Computed values

- rhombohedral Sn2RbCsO3 in R-3m, #166: r2SCAN unit cell volume (hexagonal axes, Z = 3) 527.9 Å³